Compound  Symmetry  System  Theory  Remark  Largest local magnetic moment (spin contribution) [μ_B]
tetragonal PuOs2Si2 (100) surface  I4/mmm, no. 139  d_slab = 4.1 Å  LDA  doubtful: the result may have an error that comes from the set-up or the analysis  4.461
rhombohedral NiAgF2 (11-20) surface  R-3m, no. 166  d_slab = 8.7 Å  AM05  -  1.618